* 1T-ZrS2 (space group P-3m1): r²SCAN + spin-orbit coupling (remark: The undoped crystal's own electrons and holes change the coefficient by 10 μV/K or more up to 10¹⁸ per cm³ at 900 K, and the second set's often at heavier doping and lower temperature too. Those values hang on the gap, and on giving electrons and holes the same relaxation time. r2SCAN usually makes a gap too narrow. HSE06 gives these bands a gap of 1.66 eV) σa/τ (undoped, 600 K) 0.00018 ×10¹⁸ per Ω m s, σa/τ (undoped, 900 K) 0.015 ×10¹⁸ per Ω m s, intrinsic c-axis conductivity per unit relaxation time (σc/τ) at T = 600 K 0.00024 ×10¹⁸ per Ω m s, intrinsic c-axis conductivity per unit relaxation time (σc/τ) at T = 900 K 0.016 ×10¹⁸ per Ω m s